First-principles data

* AgIn in Pmma: DFT-PBEsol V/N 20 A^3/atom
* Ca$_{2}$P$_{2}$Se$_{6}$ in P2$_{1}$/c, holes: r2SCAN + SOC thermopower S with 1e+18 carriers/cm³ at 300 K 680 uV/K, thermopower S with 1e+19 carriers/cm³ at 300 K 482 uV/K, thermopower S with 1e+20 carriers/cm³ at 300 K 287 uV/K, thermopower S with 1e+21 carriers/cm³ at 300 K 110 uV/K
* tetragonal FeMnAs(1 0 0), top layer half a layer of FeMnAs, then FeMnAs: DFT-r2SCAN electron work function 4.3 eV
* ordered Ta$_{0.5}$Nb$_{0.5}$AsO$_{5}$ in Amm2: DFT-HSE06 (remark: doubtful) electron band mass 2.17 m0
* rubidium tetrafluoroaluminate (RbAlF$_{4}$) in P4/mbm: DFT-r2SCAN bulk modulus K 52 GPa
* NbMg$_{2}$LaN$_{4}$(2 3 0) in Pmn2$_{1}$, top layer half a layer of La$_{2}$Mg$_{4}$Nb$_{2}$N$_{6}$, then N, from the bulk band edges: DFT-r2SCAN CBM depth below vacuum 0.5 eV
* ClF$_{8}$P in P-1: r2SCAN+rVV10 mass density 2.86 g/cm³, signed distance to the hull of all other phases (positive above) -5 meV per atom, energy of cohesion 3.19 eV per atom
* NiAu4Zn3 in P4/mmm: DFT-r2SCAN Ni–Au nearest-neighbor distance 2.65 angstrom, Au–Zn nearest-neighbor distance 2.68 angstrom
* AlZnNi$_{6}$ in P4/mmm: r2SCAN + SOC MAE density 0.028 MJ/m³, anisotropy energy E$_{ani}$ 0.0026 meV per magnetic atom, spin contribution to the magnetization 0.31 T
* GaZnCuPt in F-43m: DFT-r2SCAN average net Bader charge per Pt atom -1.19 e, average net Bader charge per Cu atom 0.10 e, average net Bader charge per Zn atom 0.51 e, average net Bader charge per Ga atom 0.58 e
* PuAgNaCl$_{5}$ in C2/c: r2SCAN+U average atomic basin volume of sodium from Bader analysis 10.7 Å³, average atomic basin volume of silver from Bader analysis 23.9 Å³, average atomic basin volume of plutonium from Bader analysis 20.6 Å³, average atomic basin volume of chlorine from Bader analysis 34.7 Å³
* HfCuZn in P-6m2, (11-20) surface, 12.8 Å film: DFT-PBEsol surface energy per unit area 2.0 J m⁻²
* YBiO3 in R-3, at 300 K: DFT-r2SCAN 100 × F$_{cubic}$/F$_{harmonic}$ at classical thermal displacements 16, percent of heat-carrying phonon scattering due to four-phonon processes 10, wave-like tunneling share of κ$_{L}$ in percent 15
* Mn$_{4}$CrTa in F-43m: DFT-r2SCAN real dielectric function ε$_{1}$(633 nm) 1.7, imaginary dielectric function ε$_{2}$(633 nm) 26
* ordered ZnS$_{0.25}$Se$_{0.5}$Te$_{0.25}$ in C2/m: DFT-r2SCAN E$_{form}$ -0.5 eV per atom
* CdAg$_{3}$ in Pm-3m: WC min. optical phonon freq. at Γ (imag. as negative) 108.4 cm^-1
* 211 MAX phase AlNb$_{2}$C: DFT-r2SCAN V/N 15 A^3/atom
* Cs5CoSeO2 in P4/mmm: MS-PBEl electron band mass 0.66 m0
* V(110)/baddeleyite-structured HfO$_{2}$(−111) stack: r2SCAN+rVV10 (remark: this method failed a lab check: a work of adhesion's change between two substrates) ideal work of separation (W$_{sep}$) 2.53 J m⁻², work of adhesion (capped at twice the metal surface energy) 2.53 J m⁻², wetting angle θ 97.8 °
* InAuSe$_{2}$ in I-42m: r2SCAN+rVV10 calculated E$_{g}$ (direct) 2.17 eV, calculated E$_{g}$ (with SOC) 1.68 eV
* W$_{2}$Nb$_{2}$CN$_{2}$ in P1: DFT-PBEsol E$_{form}$ -0.6 eV per atom
* K2NiF4-type strontium orthotitanate, +1.5% biaxial strain parallel to (110), zero out-of-plane strain: DFT-r2SCAN min. optical phonon freq. at Γ (imag. as negative) 104.2 cm^-1
* ferroelectric potassium dihydrogen arsenate: the RPA on the volume (on r2SCAN's orbitals) RPA atomic volume 13.11 A^3/atom
* Rh$_{6}$SrSb$_{3}$As in P-6m2: DFT-r2SCAN shear modulus 63.3 GPa, elastic modulus 168 GPa, Poisson's ratio 0.33, mass density 9.75 g/cm³, hydrostatic bulk modulus 160 GPa, universal anisotropy index A^U 0.05
* C$_{30}$H$_{18}$F$_{12}$N$_{6}$P$_{2}$RhS$_{6}$ in C2/m: r2SCAN+rVV10 Rh 4d orbital occupancy per atom 7.7, occupied Rh 4d band center relative to the valence band maximum -2.83 eV, C 2p orbital occupancy per atom 2.4, occupied C 2p band center relative to the valence band maximum -6.44 eV, P 3p orbital occupancy per atom 0.8, occupied P 3p band center relative to the valence band maximum -9.62 eV
* Zn$_{2}$AuRhBa$_{4}$ in P-6m2: r2SCAN+rVV10 (remark: metallic, and in good metals electrons carry most of the heat) κ$_{e}$ at 300 K (Wiedemann–Franz, r2SCAN) 10 W/m-K, ratio of bulk modulus to shear modulus 3.63, longitudinal sound velocity 2.25 km/s, S-wave velocity V$_{S}$ 1.01 km/s, v$_{m}$ 1.14 km/s, T$_{Debye}$ 101 K, amorphous limit of the lattice thermal conductivity 0.21 W/m-K
* a-HfO$_{2}$–crystalline Cu$_{3}$Ir interface: r2SCAN with HSE06 band edges (remark: a learned potential made the glass; doubtful) Schottky barrier to the valence band 3.122 eV
* InSb$_{2}$Se in C2/m: r2SCAN+rVV10 (remark: has imaginary modes) softest phonon mode frequency (negative if unstable) -24 cm^-1
* ordered HfGa$_{1.5}$Al$_{0.5}$ in Cmmm: DFT-r2SCAN second-order elastic constant C$_{11}$ 213 GPa, second-order elastic constant C$_{12}$ 71.3 GPa, second-order elastic constant C$_{13}$ 82.2 GPa, second-order elastic constant C$_{22}$ 199 GPa, second-order elastic constant C$_{23}$ 62.6 GPa, second-order elastic constant C$_{33}$ 199 GPa
* Zr2Sn3Se10 in C2/m, neutral Sn vacancy (site 2 of 2), 30-atom cell: r2SCAN+D3(BJ) (remark: doubtful: the cell, or its vacuum, may be too small for this result) mean outward relaxation of the nearest neighbours around the defect -0.102 angstrom, largest host-atom relaxation distance 1.662 angstrom
* zinc-blende indium arsenide in F-43m, H$_{i}$: a hydrogen-like model (on r2SCAN+rVV10's band mass) (remark: a hydrogen-like estimate) deepest defect energy level (above the VBM or below the CBM, whichever is closer) 0.00 eV, E$_{C}$ − E$_{D}$ 0.00 eV
* ZnAuCu in I4mm: DFT-r2SCAN spectral position of the reflectivity minimum 400 nm, reflectance at the dip 40 %